First-principles data

When a neutral S vacancy (VS) in BaLa2ZnS5 [I4/mcm] is calculated with DFT-r2SCAN (remark: unsure), the change of the net moment by a vacancy is 0.00 μB.